Computed values

With r²SCAN+rVV10, we obtain for cubic K$_2$PdCl$_6$(111) covered by hexagonal BeO(10$\bar{1}$0) a work of separation of 0.352 J/m², a shortest distance across of 2.47 Å and an interface dipole of 0.272 eV.
Calculations on the zirconium niobium nitride ZrNb$_5$N$_6$ in R32, no. 155 with OFR2 yield a calculated band gap of 0.00 eV.
Calculations on Ca$_4$BiSbO in I4mm, no. 107 with r²SCAN+rVV10 and r²SCAN yield a strongest Raman line of 95 cm-1, a strongest Raman line percent of area of 35, a strongest Raman line efficiency of 580 ×10⁻⁹ per cm per sr, a total Raman efficiency of 1700 ×10⁻⁹ per cm per sr and a mean electronic permittivity of 8.16.
Calculations on La$_4$GeAsTe$_2$ in P2/m, no. 10 with r²SCAN, for the best-conducting or the mean polarisation yield an energy of the lowest plasmon for the best-conducting or the mean polarisation of 0.85 eV.
Calculations on infinite-layer CaCuO$_2$ (uniaxially strained by +1.5% along [110], zero transverse strain) with r²SCAN yield a lowest optical phonon at the zone centre (negative if imaginary) of 141.3 cm⁻¹.
Calculations on ZrPdSn intermetallic in F$\bar{4}$3m, no. 216 with GGA-PBEsol yield a shear modulus (Hill average) of 61.85 GPa, a Young's modulus (Hill average) of 160.6 GPa, an elastic constant C11 of 203.6 GPa, an elastic constant C12 of 97.60 GPa and an elastic constant C44 of 68.59 GPa.
With GAM, we obtain for Ni4W in I4/m a density of states within about 0.2 eV of the Fermi level of 0.956 states/eV per atom.
With HSE, we obtain for Pa(PO$_4$)F$_2$ in Pmmn, no. 59 a calculated band gap of 5.21 eV.
With r²SCAN, we obtain for the 99Ru Mössbauer spectrum of RuAsP in Pmn21 an isomer shift against Ru metal (Ru) of -0.32 mm/s, a quadrupole coupling (Ru) of 1.20 mm/s, a field gradient Vzz (Ru) of 15.5 ×10²¹ V/m² and a field gradient's asymmetry (Ru) of 0.85.
Calculations on CdZn$_3$Se$_3$Te in R3m, no. 160 with LDA yield a lowest optical phonon at the zone centre (negative if imaginary) of 54.19 cm⁻¹.
Calculations on CsCl-type NdZn(110) covered by hexagonal NbN(10$\bar{1}$0) with r²SCAN+rVV10 yield a work of separation of 2.52 J/m², a shortest distance across of 2.02 Å and a contact potential of 2.27 eV.
With r²SCAN, we obtain for CaAu$_6$Al$_4$ intermetallic in P$\bar{6}$m2, no. 187 a nearest neighbours (Au–Al) of 2.52 Å and a nearest neighbours (Ca–Au) of 3.26 Å.
With HSE, we obtain for La$_4$MgSi$_3$O$_{13}$ in P6$_3$, no. 173 a calculated band gap of 6.35 eV.
Calculations on a neutral hydrogen interstitial defect (H$_\text{i}$) in B1 strontium sulfide (32-atom supercell, S-rich conditions) with MACE-MPA-0 (machine-learned potential) yield a defect formation energy of 0.96 eV.
Calculations on AgGa$_5$Se$_4$S$_4$ in P$\bar{4}$2m, no. 111 with r²SCAN yield an electron Frohlich coupling of 0.550, an electron polaron binding of 17 meV, an electron polaron mass of 0.23 m_e, a hole Frohlich coupling of 1.39, a hole polaron binding of 43 meV and a hole polaron mass of 1.3 m_e.
With r²SCAN+rVV10, we obtain for Rb2CaEuBi2 in P-4m2 a nearest neighbours (Ca–Bi) of 3.27 Å, a nearest neighbours (Eu–Bi) of 3.27 Å and a nearest neighbours (Rb–Bi) of 3.72 Å.
Calculations on SbO$_2$F in Cc, no. 9 with LDA yield a lowest optical phonon at the zone centre (negative if imaginary) of 145.4 cm⁻¹.
With r²SCAN+U, we obtain for the strontium manganese neptunium oxide Sr$_2$MnNpO$_6$ in P2$_1$/c, no. 14 an effective density of valence states at 300 K of 5e+19 per cm³, a distance to the next valence band of its spin of 0.00 eV and a distance to the valence top of the other spin of 1.66 eV.
With HSE, we obtain for V on Pb's site in α-PbO in P4/nmm a transition level above valence band (+2/+1) of 0.47 eV, a transition level below conduction band (+2/+1) of 1.49 eV, a transition level above valence band (+1/0) of 1.66 eV and a transition level below conduction band (+1/0) of 0.30 eV.
With r²SCAN, we obtain for the Pt–Ga$_2$AsSb(001) interface an interface energy of -1.03 J/m².
With r²SCAN, we obtain for the (11$\bar{2}$0) face of niobium sulfide Nb$_3$S$_4$ in P6$_3$/m, no. 176 (half a layer of S termination above Nb) a tensile surface stress averaged over directions of 1.7 N/m.
With vdW-DF-C09, we obtain for CrPt$_5$ intermetallic in Pm, no. 6 (+2.4% axial strain in the [010] direction) a calculated band gap of 0.00 eV.
With r²SCAN, we obtain for LaNi3Rh2 in Cmmm an interband ε2 (0.5 eV) of 85, an interband ε2 (0.75 eV) of 61, an interband ε2 (1 eV) of 53, an interband ε2 (1.25 eV) of 44, an interband ε2 (1.5 eV) of 36 and an interband ε2 (2 eV) of 25.
Calculations on the lutetium platinum boride LuPt$_3$B in P4mm, no. 99 with PET-OMAD-S (machine-learned potential) yield a lowest optical phonon at the zone centre (negative if imaginary) of 67.72 cm⁻¹.
With r²SCAN+rVV10, we obtain for C$_7$H$_4$ClFO in P2$_1$/c, no. 14 a nearest neighbours (C–H) of 1.08 Å, a nearest neighbours (C–O) of 1.19 Å, a nearest neighbours (C–F) of 1.35 Å, a nearest neighbours (C–C) of 1.38 Å and a nearest neighbours (C–Cl) of 1.81 Å.
Calculations on YScRh2Te2 in P-4m2 with r²SCAN+rVV10 yield an energy of formation of -1.21 eV per atom.
With GGA-PBEsol, we obtain for the barium ruthenium arsenide BaRuAs in P4/nmm, no. 129 (under biaxial strain of -1% in the (001) plane) (remark: without LO-TO splitting) a top optical phonon of 272 cm⁻¹.
With AMSET without the carriers' screening of phonons (r²SCAN's bands fitted to HSE06's, with spin-orbit coupling), we obtain for the cesium platinum iridium telluride Cs$_2$PtIr$_2$Te$_6$ in P$\bar{3}$1m, no. 162 (temperature: 300, bands: hse06, carriers: holes, doping: 19) a mobility of holes at 300 K by AMSET of 27 cm²/(V s), a mobility of holes at 300 K by AMSET along the second-best axis of 40 cm²/(V s), a share of polar phonons in the pure crystal's scattering of holes at 300 K of 85 %, a rate at which polar phonons scatter holes in the pure crystal at 300 K of 64.7 per ps, a mobility with 10¹⁹ holes per cm³ at 300 K by AMSET of 20 cm²/(V s) and a conductivity with 10¹⁹ holes per cm³ at 300 K by AMSET of 32 S/cm.
With r²SCAN, we obtain for NbMo$_2$ intermetallic in Fmmm, no. 69 a permittivity at 633 nm (ε1) of -3.5 and a permittivity at 633 nm (ε2) of 28.
With r²SCAN, we obtain for the barium copper ruthenium oxide BaCuRu$_5$O$_{11}$ in P6$_3$mc, no. 186 a nearest neighbours (Cu–O) of 1.90 Å, a nearest neighbours (Ru–O) of 2.00 Å and a nearest neighbours (Ba–O) of 2.86 Å.
With r²SCAN, we obtain for Nb$_2$Te$_2$Se in C2/m, no. 12 a volume of 23.6 Å³ per atom.
With r²SCAN + spin-orbit coupling, we obtain for Ta$_3$Fe$_8$Al intermetallic in P3m1, no. 156 a magnetic hardness parameter of 0.98, a bound on the energy product of 267 kJ/m³ and a spin magnetisation of 1.16 T.